{"formula": "CuSc6S8", "sg": "Fm-3m, No. 225", "xc": "DFT (r2SCAN)", "principal plasma energy ratio ħω_p,mid/ħω_p,max": 1, "solar absorptance of a flat surface [%]": 62, "visible light transmittance of a film 200 nm thick [%]": 2, "plasmonic quality factor −ε1/ε2 at 555 nm": 0.00, "reflectivity at 555 nm [%]": 15, "polarised reflectance contrast ΔR at 555 nm [points]": 0}
{"formula": "Sc3Zn11", "sg": "Immm, No. 71", "xc": "DFT (r2SCAN)", "principal plasma energy ratio ħω_p,mid/ħω_p,max": 0.80, "solar absorptance of a flat surface [%]": 37, "visible light transmittance of a film 10 nm thick [%]": 30, "plasmonic quality factor −ε1/ε2 at 800 nm": 0.74, "reflectivity at 800 nm [%]": 70, "polarised reflectance contrast ΔR at 800 nm [points]": 6}